First-principles data

When F on O's site next to Sc on Hf's site in monoclinic HfO2 (space group P21/c) is calculated with HSE06, the net spin moment (charge +1) is 1 μB, the net spin moment (charge 0) is 0 μB and the net spin moment (charge -1) is 1 μB.
When Mg on Ga's site next to a vacancy of O in β-Ga2O3 (space group C2/m) is calculated with HSE06, the net spin moment (charge +1) is 0 μB and the net spin moment (charge -1) is 0 μB.